With r2SCAN, we obtain for CaCeN2 (I41/amd) a unit cell volume (Z = 4) of 249.9 Å³.
Calculations on caesium antimony bromide (Cs$_{3}$Sb$_{2}$Br$_{9}$) (P$\bar{3}$m1) with PBEsol yield a unit cell volume of 515.6 Å³, a number of formula units Z of 1 and a volume per atom of 36.83 Å³.
With GFN1-xTB (tight binding), we obtain for Sn$_{5}$GeSi$_{2}$ (Cm) a unit cell volume of 465.9 Å³ and a number of formula units Z of 2.
Calculations on Sn$_{7}$CrO$_{16}$ (C2) with r2SCANh yield a unit cell volume of 548.6 Å³, a number of atoms in the cell of 48 and a volume per atom of 11.43 Å³.
Calculations on sodium vanadium oxyphosphate (NaVO(PO$_{4}$)) (P2$_{1}$/c) with r2SCAN yield a unit cell volume of 351.4 Å³, a number of formula units Z of 4 and a volume per atom of 10.98 Å³.
Calculations on Bi$_{2}$PbCd (I$\bar{4}$2d) with PBEsol yield a unit cell volume of 623.1 Å³ and a number of formula units Z of 4.
Calculations on C$_{6}$H$_{4}$F$_{4}$I$_{2}$N$_{2}$ (P$\bar{1}$) with rVV10 yield a unit cell volume (Z = 1) of 258.3 Å³ and a volume per atom of 14.35 Å³.
Calculations on Sn$_{2}$Sb$_{2}$Te$_{3}$Se$_{2}$ (Cm) with MACE-MPA-0 (machine-learned potential) yield a unit cell volume of 592.5 Å³ and a number of atoms in the cell of 18.
With r2SCAN, we obtain for Pt$_{3}$Pd$_{3}$La$_{4}$Ca$_{2}$ (I4/mmm) a unit cell volume of 564.9 Å³, a number of formula units Z of 2 and a volume per atom of 23.54 Å³.
Calculations on BeFeBF$_{7}$ (P1) with r2SCAN+U yield a unit cell volume (10 atoms) of 137.9 Å³ and a volume per atom of 13.79 Å³.
With PBEsol, we obtain for monoclinic zirconium oxide (P2$_{1}$/c) a unit cell volume (12 atoms) of 139.8 Å³ and a volume per atom of 11.65 Å³.
With PBEsol, we obtain for Al$_{2}$ScBiO$_{6}$ (R3) a unit cell volume (hexagonal axes, 30 atoms) of 313.3 Å³ and a volume per atom of 10.44 Å³.
With HSE12s, we obtain for AuPd$_{2}$Ta (Fmmm) a unit cell volume (16 atoms) of 250.7 Å³.
With r2SCAN, we obtain for HfZrMnSi2 (C2/m) a unit cell volume of 329.6 Å³ and a number of formula units Z of 4.
Calculations on GaAg$_{2}$BSeS$_{3}$ (P1) with LDA yield a unit cell volume of 147.6 Å³, a number of formula units Z of 1 and a volume per atom of 18.45 Å³.
Calculations on americium disulfide (AmS$_{2}$) (P2$_{1}$/m) with PBEsol (remark: not the ground state) yield a unit cell volume (Z = 2) of 115.2 Å³.
With HSE06, we obtain for Sc$_{2}$PSe (Pmmn) a unit cell volume of 155.3 Å³ and a number of atoms in the cell of 8.
With PBEsol, we obtain for TaTiCd (P4/nmm) a unit cell volume of 108.5 Å³ and a number of formula units Z of 2.
Calculations on AuAsO4 (I-4) with HSE06 yield a unit cell volume of 166.6 Å³ and a number of atoms in the cell of 12.
Calculations on In$_{2}$Pt (Fm$\bar{3}$m) with PET-OMat-S (machine-learned potential) yield a unit cell volume of 270.5 Å³ and a number of formula units Z of 4.
With r2SCAN, we obtain for copper gallium selenide (CuGaSe$_{2}$) (I$\bar{4}$2m) a unit cell volume (16 atoms) of 383.1 Å³.
Calculations on Cu$_{2}$Li$_{2}$O$_{3}$ (Ama2) with r2SCAN yield a unit cell volume (Z = 16) of 1076 Å³ and a volume per atom of 9.610 Å³.
With PET-MAD-S 1.6 (machine-learned potential), we obtain for In$_{2}$AsP (P$\bar{4}$m2) a unit cell volume of 108.2 Å³, a number of formula units Z of 1 and a volume per atom of 27.04 Å³.
With MACE-MPA-0 (machine-learned potential), we obtain for NiY$_{2}$BaO$_{5}$ (Immm) (remark: not the ground state) a unit cell volume (Z = 2) of 253.7 Å³.
With PBEsol, we obtain for Na$_{3}$Ba$_{2}$Se$_{2}$Te$_{2}$ (I4/mmm) a unit cell volume of 567.3 Å³, a number of formula units Z of 2 and a volume per atom of 31.51 Å³.
With PBE, we obtain for Y2NiB10 (Pbam) a unit cell volume (26 atoms) of 254.8 Å³ and a volume per atom of 9.800 Å³.
Calculations on TaW$_{3}$S$_{6}$Te$_{2}$ (Imm2) with rVV10 yield a unit cell volume of 504.0 Å³ and a number of atoms in the cell of 24.
With MACE-MPA-0 (machine-learned potential), we obtain for CuCoSbAs (P3m1) a unit cell volume of 66.13 Å³ and a number of formula units Z of 1.
With r2SCAN, we obtain for Mo$_{2}$TaN$_{3}$ (P$\bar{3}$m1) a unit cell volume (Z = 1) of 62.25 Å³ and a volume per atom of 10.37 Å³.
With r2SCAN+U, we obtain for red bronze Mo$_{3}$KO$_{9}$ a unit cell volume of 718.1 Å³, a number of atoms in the cell of 52 and a volume per atom of 13.81 Å³.
With PBEsol, we obtain for BST 50/50 (BaSrTi$_{2}$O$_{6}$) (Cm) a unit cell volume (20 atoms) of 244.6 Å³.
With rVV10, we obtain for VTiSeTe$_{3}$ (P3m1) a unit cell volume of 157.2 Å³, a number of atoms in the cell of 6 and a volume per atom of 26.19 Å³.